1. O3SrTe in Pbcn: HSE06 magnetic moment 0.00 μB per formula unit
2. Cu2MnSnS4 in Fmm2: HSE06 (remark: another spin order may be lower) magnetic moment 5.00 μB/formula unit
3. AgBi5S8 in C2/m: HSE06 magnetic moment per formula unit 0.00 μB
4. CoFe2Rh in Cmmm: PW91 (remark: another spin order may be lower) magnetic moment per formula unit 8.36 μB
5. KO8S2V in C2/m: SCAN (remark: other calculations of this phase find no net moment) total spin moment 2.00 μB/formula unit
6. KRhS2 in R-3m: r2SCANh magnetic moment per formula unit 0.00 μB
7. Ag2CaF8Ru in P2/m: r2SCAN net moment per formula unit 0.00 μB
8. TaMn in I41/amd: r2SCAN magnetic moment per formula unit 0.00 μB
9. Ca3Ge2La in Pmc21: PBEsol total magnetic moment 0.00 μB/formula unit
10. MnCoGa in I4mm: r2SCAN total magnetic moment 5.00 μB/formula unit
11. F3Mn3O3V in R3: r2SCAN+rVV10 total magnetic moment per formula unit 3.0 μB
12. BaLaCoRuO6 in P-1: r2SCAN+U magnetic moment 0.00 μB/formula unit